Calculated properties

Q: What does PBEsol+SOC give for monoclinic InCoO$_4$ (space group P2$_1$/c) (remark: another spin order may be lower)?
A: The magnetic moment is 2.00 μB per formula unit.

Q: What does DFT (r2SCAN) give for Pd6CuZn2 (space group P42/mnm)?
A: The magnetic moment is 0.00 μB per formula unit.

Task: estimate the DFT (r2SCAN) result for NaCl-type dysprosium monoselenide (remark: other calculations of this phase find no net moment).
Answer: magnetic moment 4.42 μB per formula unit

Task: estimate the r2SCAN+rVV10 result for rhombohedral As$_3$Se$_2$ (space group R-3m).
Answer: magnetic moment 0.00 μB per formula unit

Q: What does DFT (r2SCAN) give for cubic InY$_2$S$_4$ (space group Fd-3m)?
A: The magnetic moment is 0.00 μB per formula unit.

Task: estimate the DFT (r2SCAN) result for Cs2Zn3S4 (space group Ibam).
Answer: magnetic moment 0.00 μB per formula unit

Q: What does r2SCAN+rVV10 give for monoclinic strontium aluminate?
A: The magnetic moment is 0.00 μB per formula unit.

Q: What does DFT (r2SCAN) give for zincblende indium antimonide?
A: The magnetic moment is 0.00 μB per formula unit.

Task: estimate the DFT (r2SCAN) result for trigonal Ti$_6$Hf$_2$ScN$_9$ (space group P-31m).
Answer: magnetic moment 0.00 μB per formula unit

Task: estimate the AM05 result for tetragonal RuCa$_2$LiO$_6$ (space group I4/m) (remark: another spin order may be lower).
Answer: magnetic moment 0.66 μB per formula unit

Task: estimate the DFT (r2SCAN) result for Cs2AgP7 (space group P1).
Answer: magnetic moment 0.00 μB per formula unit

Q: What does DFT (r2SCAN) give for tetragonal ScAgS$_2$ (space group I4$_1$md)?
A: The magnetic moment is 0.00 μB per formula unit.

Q: What does DFT (r2SCAN) give for monoclinic Ga$_5$Ge$_2$Bi (space group Cm)?
A: The magnetic moment is 0.00 μB per formula unit.

Q: What does vdW-DF-cx give for Mg2Mn3AlS8 (space group R-3m) (remark: another spin order may be lower)?
A: The magnetic moment is 6.32 μB per formula unit.

Task: estimate the DFT (r2SCAN) result for monoclinic Cr$_2$InKO$_8$ (space group C2/m).
Answer: magnetic moment 0.00 μB per formula unit

Q: What does DFT (r2SCAN) give for HfTi2C2 (space group P-3m1)?
A: The magnetic moment is 0.00 μB per formula unit.

Task: estimate the DFT (r2SCAN) result for rhombohedral WGd$_6$O$_{12}$ (space group R-3).
Answer: magnetic moment 0.00 μB per formula unit

Task: estimate the r2SCAN+rVV10 result for K2TeSe (space group P3m1).
Answer: magnetic moment 0.00 μB per formula unit

Q: What does DFT (r2SCAN) give for monoclinic Al$_2$CuLi$_3$O$_6$ (space group C2/m)?
A: The magnetic moment is 0.00 μB per formula unit.

Q: What does r2SCAN+rVV10 give for tetragonal Os$_2$LaGeSi (space group I4mm)?
A: The magnetic moment is 0.00 μB per formula unit.

Q: What does LDA (VWN) give for orthorhombic HoSCl (space group Pmmn) (remark: another spin order may be lower)?
A: The magnetic moment is 4.00 μB per formula unit.

Task: estimate the PBE+U result for orthorhombic MnCrKO$_4$ (space group Pnma) (remark: another spin order may be lower).
Answer: magnetic moment 6.00 μB per formula unit

Q: What does DFT (r2SCAN) give for hexagonal SnHf$_3$N$_2$ (space group P6$_3$/mmc)?
A: The magnetic moment is 0.00 μB per formula unit.

Q: What does hybrid DFT (HSE06) give for trigonal AgCo$_3$Ir$_2$ (space group P3m1) (remark: another spin order may be lower)?
A: The magnetic moment is 7.05 μB per formula unit.

Q: What does HSEsol give for cubic AlNiFeTi (space group F-43m) (remark: doubtful; other calculations of this phase find no net moment)?
A: The magnetic moment is 1.0 μB per formula unit.

Task: estimate the r2SCAN+rVV10 result for tetragonal In$_3$AgAs$_2$Te$_2$ (space group P-4m2).
Answer: magnetic moment 0.00 μB per formula unit

Q: What does r2SCAN+rVV10 give for trigonal BiSbAs (space group P3m1)?
A: The magnetic moment is 0.00 μB per formula unit.

Q: What does DFT (r2SCAN) give for rhombohedral Co$_{12}$PrB$_6$ (space group R-3m) (remark: 4f moments left out)?
A: The magnetic moment is 9.62 μB per formula unit.

Q: What does DFT (r2SCAN) give for rhombohedral Cr$_3$ScMg$_2$Se$_8$ (space group R-3m)?
A: The magnetic moment is 0.00 μB per formula unit.

Task: estimate the DFT (r2SCAN) result for orthorhombic PbIn$_5$Fe$_6$ (space group Immm) (remark: another spin order may be lower).
Answer: magnetic moment 14.41 μB per formula unit

Task: estimate the r2SCAN+rVV10 result for tetragonal Al$_2$MgGeSb$_4$ (space group I-4).
Answer: magnetic moment 0.00 μB per formula unit

Q: What does DFT-PBEsol give for orthorhombic Y$_3$SrSi$_4$ (space group Pmmn)?
A: The magnetic moment is 0.00 μB per formula unit.